Calculated properties

ZrPtIn [#189] by WC → unit cell volume 174.2 Å³, number of atoms in the cell 9
Rb5NaO2Te [#123] by mBEEF → cell volume V 329.8 Å³, number of formula units Z 1
Mn3AlC [#221] by PBEsol → unit cell volume 53.14 Å³, number of atoms in the cell 5
Ti3InN4 [Pm-3m] by r2SCAN → unit-cell volume 83.27 Å³, number of formula units Z 1, volume per atom 10.41 Å³
K3NaBa2Sn2O8 [#1] by PBE+D3(BJ) → unit cell volume (16 atoms) 273.2 Å³
Mg3GeS4 [#121] by WC → volume of the conventional unit cell (Z = 2) 379.2 Å³
VTaN2 [P-3m1] by LDA → unit cell volume 37.58 Å³, number of atoms in the cell 4
W3MoS8 [#25] by PET-OMAD-S+D3(BJ) (machine-learned potential) → unit cell volume 197.6 Å³, number of formula units Z 1
MoIn2B2 [#44] by PET-MAD-S 1.6 (machine-learned potential) → volume of the conventional unit cell 155.7 Å³, number of atoms in the cell 10
cubic perovskite BaMoO3 [Pm-3m] by r2SCAN → unit cell volume 66.65 Å³, number of atoms in the cell 5
LaB2C2 [#140] by r2SCAN → unit cell volume 232.5 Å³, number of formula units Z 4
Mn2As [#129] by r2SCAN+rVV10 → unit cell volume 90.54 Å³, number of atoms in the cell 6
Rb4Se3S [#156] by LDA → cell volume 264.1 Å³, number of formula units Z 1, volume per atom 33.02 Å³
Ti3In [Pm-3m] by HSE06 → conventional cell volume (Z = 1) 71.43 Å³
CaCo2SiGe [#107] by HSE06 → unit cell volume 152.4 Å³, number of formula units Z 2
Ru4NiAl3 [#123] by MACE-MPA-0 (machine-learned potential) → unit cell volume 106.2 Å³, number of formula units Z 1, volume per atom 13.28 Å³